At the r2SCAN+rVV10 level, C4H8MgN2O8S [P-1] shows an energy above hull of 133 meV/atom, a cohesive energy of 4.62 eV/atom and a density of 1.84 g/cm³. At the r2SCAN+rVV10 level, SrYbI4 [P2/m] shows an energy above hull of 16 meV/atom, a cohesive energy of 3.49 eV/atom, a density of 5.01 g/cm³ and a formation energy with spin-orbit coupling of -1.790 eV/atom. According to r2SCAN+rVV10, C8H12Cl6N6O2Sn [P-1] has an energy above hull of 92 meV/atom, a cohesive energy of 4.42 eV/atom, a density of 2.18 g/cm³ and a formation energy with spin-orbit coupling of -0.551 eV/atom. At the r2SCAN+rVV10 level, BaPb4Te5 [Immm] shows an energy above hull of 24 meV/atom, a cohesive energy of 3.51 eV/atom, a density of 7.39 g/cm³ and a formation energy with spin-orbit coupling of -0.715 eV/atom. At the r2SCAN+rVV10 level, NaTl3In2Br6 [C2/m] shows an energy above hull of 47 meV/atom, a cohesive energy of 2.84 eV/atom, a density of 5.53 g/cm³ and a formation energy with spin-orbit coupling of -0.932 eV/atom. At the r2SCAN level, Rb3Pr2NdO6 [C2/m] (remark: 4f levels left out) shows an energy above hull of 0.0 meV/atom and a density of 5.62 g/cm³. At the r2SCAN level, PbMgCdF6 [P-31c] shows an energy above hull of 51 meV/atom, a cohesive energy of 4.12 eV/atom, a density of 5.52 g/cm³ and a formation energy with spin-orbit coupling of -2.870 eV/atom. At the r2SCAN level, CdTi(PO4)2 [C2/m] shows an energy above hull of 5 meV/atom, a cohesive energy of 5.45 eV/atom and a density of 4.01 g/cm³. At the r2SCAN+rVV10 level, C14H16F2O2 [P-1] shows an energy above hull of 203 meV/atom, a cohesive energy of 4.79 eV/atom and a density of 1.44 g/cm³. According to r2SCAN, LiBi2TaS6 [R3] has an energy above hull of 29 meV/atom, a cohesive energy of 3.99 eV/atom, a density of 5.66 g/cm³ and a formation energy with spin-orbit coupling of -0.735 eV/atom. According to r2SCAN, K4MgF6 [R-3c] has an energy above hull of 27 meV/atom, a cohesive energy of 4.14 eV/atom and a density of 2.72 g/cm³. At the r2SCAN+U+rVV10 level, TlWBr3Cl3 [Cm] shows an energy above hull of 39 meV/atom and a density of 4.90 g/cm³.